Computed values

Calculations on La3Pd8Zn (space group R3m, rhombohedral) with r²SCAN yield a 5d orbital population per La atom (occupied states) of 2.1, a barycentre of the filled part of the La 5d band referenced to the Fermi energy of -2.88 eV, a 4f orbital population per La atom (occupied states) of 0.2, a barycentre of the filled part of the La 4f band referenced to the Fermi energy of -2.43 eV, a 4d orbital population per Pd atom (occupied states) of 9.3 and a barycentre of the filled part of the Pd 4d band referenced to the Fermi energy of -3.05 eV. Calculations on C2/m TaAs2(20-1) on P4/mbm V3B2(201) with r2SCAN+rVV10 yield a work of separation (WoS) of 3.19 J m-2, a minimum distance across the interface d_min of 2.00 angstrom and a contact potential difference Φ(film) − Φ(substrate) of 0.592 eV. Calculations on ordered Zn0.5Hg0.5TiO3 (space group R3, rhombohedral) with MACE-MPA-0 (machine-learned potential) yield a volume per atom of 12 Å³ per atom. With r2SCAN with spin–orbit coupling, we obtain for FeIrSi (space group Pnma, orthorhombic) an Ir orbital magnetic moment (spin quantization axis along c) of 0.012 μB. Calculations on ClO3PbV (space group Pnma, orthorhombic) with r2SCAN+rVV10 shifted to the HSE06 gap yield an energy at which direct absorption first reaches 1 per micrometre of 3.34 eV, a calculated blueshift of the absorption onset from the bandgap of 0.16 eV, an energy at which direct absorption first reaches 10 per micrometre of 3.44 eV, a direct absorption coefficient at 589 nm of 0.00 per μm and an ideal solar conversion efficiency of a 0.5 micron thick PV cell without phonon-assisted absorption of 2.0 %. Calculations on the 121Sb Mössbauer spectrum of Sb(SeO3)F (space group P21/m) with r2SCAN+rVV10 yield an antimony isomer shift referenced to InSb of -6.63 mm/s, a Sb quadrupole coupling constant of 15.43 mm/s, a principal EFG component V_zz at the Sb site of -35.2 ×10²¹ V/m² and an electric field gradient asymmetry η at the antimony nucleus of 0.18. With r2SCAN+U, we obtain for Co2O9Sr3Ta (space group C2, monoclinic) a 46 component of the elastic stiffness tensor in Voigt notation of -15.1 GPa. With r²SCAN, we obtain for Ba2BiCuO6 (space group I4/mmm, tetragonal) a Drude plasma frequency of 0.43 eV, an rms band velocity at the Fermi level of 1.53 ×10⁵ m/s, a resistivity–mean free path product (ρλ) of 476 ×10⁻¹⁶ Ω m², a minimum plasma frequency of 0.33 eV, a maximum plasma frequency of 0.58 eV and an electrical resistivity times electron mean free path (ρ·λ) for transport along the best axis of 347 ×10⁻¹⁶ Ω m². Calculations on CoNi9Ti2 (space group P4/mmm, tetragonal) with r²SCAN yield a Drude plasma frequency of 2.55 eV, an rms band velocity at the Fermi level of 1.81 ×10⁵ m/s, a resistivity–mean free path product (ρλ) of 18.9 ×10⁻¹⁶ Ω m², a minimum plasma frequency of 2.10 eV, a maximum plasma frequency of 2.74 eV and an electrical resistivity times electron mean free path (ρ·λ) for transport along the best axis of 15.5 ×10⁻¹⁶ Ω m². Calculations on C10H6N4O5Zn (space group P-1, triclinic) with r2SCAN+rVV10 yield a hole effective mass m_h* at 6° from [010] of 3.7 m₀ and a m_h at 4° to [100] of 14 m₀. With r²SCAN, we obtain for calcium oxide (CaO) (space group Fm-3m, cubic) a volume per atom of 14 Å³ per atom. Calculations on cadmium pyroarsenate (Cd2As2O7) (space group P-1, triclinic) (on the lattice of Mg2As2O7) with r²SCAN yield an electron band mass of 0.32 m₀.